Simulation summary

With DFT-r2SCAN, we obtain for CoIr₇ (Fm-3m) an incompressibility of 349 GPa.